{"compound": "Y₂Rh₃PdIn₂", "space_group": "P3m1", "method": "r²SCAN", "real dielectric function ε1(633 nm)": -4.8, "dielectric loss factor ε″ at 633 nm wavelength": 18}
{"compound": "amorphous lanthanum scandium oxide (Sc/(La+Sc) = 0.24)", "method": "r2SCAN+rVV10", "remark": "a learned potential made the glass", "k_min(300 K) in the Cahill-Pohl model [W/(m·K)]": 0.76, "glass-limit thermal conductivity from Cahill's formula for T ≫ ΘD [W/(m·K)]": 0.82, "longitudinal acoustic velocity [km s⁻¹]": 4.67, "transverse elastic wave velocity [km s⁻¹]": 2.34}
{"compound": "strontium gallate", "space_group": "P2₁", "system": "fluorine substitutional on oxygen, site 2a at 0.09 0.48 0.73, in the growth that favours it most", "method": "r2SCAN with HSE06 band edges", "remark": "further charges may be stable", "E_f(q = +1, EF = E_VBM) [eV]": -2.25, "E_f(q = -1, EF = E_VBM) [eV]": 6.33}
{"compound": "bismuth platinate pyrochlore", "system": "vacant platinum site, in equilibrium with the phases into which the crystal would decompose", "method": "r2SCAN with HSE06 band edges", "remark": "further charges may be stable", "E_f(q = -4, EF = E_VBM) [eV]": 6.59}